First-principles data

Crystal	Symmetry	Case	Functional	Remark	Result
S6 Si1 Sn2 Ti1	P1, No. 1	non-spin-polarized	r²SCAN+rVV10	-	calculated density 3.63 g/cm^3; E_coh 4.34 eV per atom
Th3SiBi2	Fddd	-	r²SCAN+rVV10	-	calculated density 10.00 g/cm^3; E_hull (compound itself excluded from the hull) -1 meV per atom; E_coh 5.60 eV per atom; N(EF) 0.58 per eV per atom
Ge1 Sn2	Pnna, No. 52	-	r²SCAN	-	calculated density 5.28 g/cm^3; E_hull (compound itself excluded from the hull) 59 meV per atom; E_coh 3.41 eV per atom
Ba5 Ni1 O2	I4/mmm, No. 139	-	r²SCAN	-	calculated density 4.08 g/cm^3; E_hull (compound itself excluded from the hull) 161 meV per atom; E_coh 3.80 eV per atom; N(EF) 0.26 per eV per atom
Nb3Fe5Co3Al	P3m1	-	r²SCAN	-	calculated density 8.05 g/cm^3; E_hull (compound itself excluded from the hull) 118 meV per atom; E_coh 5.13 eV per atom; N(EF) 0.95 per eV per atom
Ga4 Ge1	R-3m, No. 166	non-spin-polarized	r²SCAN+rVV10	-	calculated density 6.53 g/cm^3; E_coh 3.03 eV per atom; N(EF) 0.394 per eV per atom
Sc2TiO5	C2/m	-	r²SCAN	-	calculated density 3.73 g/cm^3; E_coh 6.97 eV per atom
As2 Ir2 K1	I4/mmm, No. 139	-	r²SCAN	-	calculated density 8.80 g/cm^3; E_hull (compound itself excluded from the hull) -93 meV per atom; E_coh 4.70 eV per atom; N(EF) 0.25 per eV per atom
ZrYOxNy glass (Zr:Y = 64:36, O:N = 80:20)	-	-	r²SCAN+rVV10	a learned potential made the glass	mass density (ρ) 5.35 g/cm^3
Al2 S6 Zn3	C2, No. 5	-	r²SCAN	-	calculated density 3.28 g/cm^3; E_hull (compound itself excluded from the hull) 24 meV per atom; E_coh 3.77 eV per atom
Br2 H4 O4 Pb12 S15 Sr6	C2/m, No. 12	-	vdW-DF3-opt2	-	calculated density 5.95 g/cm^3; E_hull (compound itself excluded from the hull) 22 meV per atom
amorphous Mg55Si37Ta8 oxynitride with 8% N	-	-	a learned potential	-	mass density (ρ) 3.375 g/cm^3; atomic density 81.200 atoms/nm³; coordination number averaged over all cations 4.599
B8 F32 Ga7 Re1	P1, No. 1	-	HSEsol	-	calculated density 3.05 g/cm^3; E_hull (compound itself excluded from the hull) 156 meV per atom
Zn0.75Sn0.25O1.25 glass	-	-	r²SCAN+rVV10	a learned potential made the glass	mass density (ρ) 5.887 g/cm^3; Young's modulus E 100.898 GPa; average number of nearest neighbors per cation 4.640; bond length (mean) 2.016 angstrom; per-atom formation energy -1.613 eV per atom
F1 K1 O10 Si4 Sr2	P-1, No. 2	-	r²SCAN	-	calculated density 3.28 g/cm^3; E_hull (compound itself excluded from the hull) -5 meV per atom; E_coh 6.08 eV per atom
Cu1 Ga3 O5	P6_3/mmc, No. 194	-	r²SCAN	-	calculated density 6.10 g/cm^3; E_hull (compound itself excluded from the hull) 66 meV per atom; E_coh 4.72 eV per atom